Task: estimate the PET-OMat-S (machine-learned potential) result for trigonal Rh4NiAg5 [No. 156].
Answer: Voigt–Reuss–Hill shear modulus 49.71 GPa, isotropic Young's modulus in the Voigt–Reuss–Hill (VRH) scheme 133.3 GPa, elastic stiffness constant C11 238.8 GPa, elastic stiffness constant C12 116.3 GPa, elastic stiffness constant C13 82.31 GPa and elastic stiffness constant C33 221.8 GPa

Q: What does r2SCAN give for K3CaMg2F9 [P-3m1]?
A: The d_NN(Mg–F) is 1.97 Å, the d_NN(Ca–F) is 2.20 Å and the d_NN(K–F) is 2.88 Å.

Q: What does vdW-DF2 give for the point defect V(Sr)^{×} (next to 4 Au and 8 Zn) in orthorhombic Sr2AuZn3 [No. 69] (36-atom supercell, referenced to the pure elements) (remark: doubtful: it includes the strain energy of another functional's geometry)?
A: The ΔE_f is 1.90 eV.

Q: What does r2SCAN+U give for monoclinic Ba2CaBi2CuF14 [No. 15]?
A: The spin splitting between the valence band edges is 0.03 eV and the fully spin-polarised energy range at the bottom of the conduction band is 2.65 eV.

Q: What does r2SCAN give for monoclinic Ba2PdGe2 [No. 12]?
A: The electron occupation of the 5p subshell per barium atom is 6.0, the occupied Ba 5p band centre relative to E_F is -13.71 eV, the electron occupation of the 4d subshell per palladium atom is 9.5, the occupied Pd 4d band centre relative to E_F is -2.83 eV, the electron occupation of the 4s subshell per germanium atom is 1.6 and the occupied Ge 4s band centre relative to E_F is -8.07 eV.

Q: What does r2SCAN+rVV10 give for triclinic C18H46Cl2N2O2Si2 [No. 2]?
A: The absolute value of the nuclear quadrupole coupling constant of chlorine is 5.52 MHz and the frequency of the uppermost Cl NQR line is 2.98 MHz.

Q: What does r2SCAN+rVV10 give for amorphous Hf65Zr19Y11Ti5 oxide (remark: a learned potential made the glass)?
A: The Born effective charge averaged over Hf atoms is 4.96 e, the Born effective charge averaged over O atoms is -2.49 e, the Born effective charge averaged over Ti atoms is 4.57 e, the Born effective charge averaged over Y atoms is 3.97 e and the Born effective charge averaged over Zr atoms is 5.06 e.

Q: What does HSE06 give for CoTi2S4 [C2/m]?
A: The calculated band gap is 0.08 eV.